- Cs2NiTe2 (Pbam): r²SCAN+rVV10 bulk modulus K 26 GPa